First-principles data

| Compound | Theory | Remark | Inverse interface capacitance (electronic response only) [m²/F] | Interface contribution to EOT (frozen ions) [Å] |
|---|---|---|---|---|
| trigonal GeO2(10-10)/Au(111) interface | r2SCAN+rVV10 | an idealized interface; this method failed its lab check | -3.5 | -1.2 |
| HfO2(011) [Pbca]/Al(111) interface | r2SCAN+rVV10 | an idealized interface; this method failed its lab check | 0.6 | 0.2 |
| P63/mmc BN(0001) on P4/mmm TiAl(101) | r2SCAN+rVV10 | an idealized interface; this method failed its lab check | 3.3 | 1.1 |